Computed values

| Formula | Space group | Case | Method | Density of states within about 0.2 eV of the Fermi level [states/eV per atom] | Spin polarisation near the Fermi level [%] | Largest spin moment on one atom [μB] | Energy relative to the unstrained cell [meV/atom] | Uniaxial stress, positive in tension [GPa] |
|---|---|---|---|---|---|---|---|---|
| Fe2Co3Cu3 | P-4m2 | -2% uniaxial strain along [110] | DFT-PBEsol | 0.708 | -50.84 | 2.634 | 3.315 | -4.903 |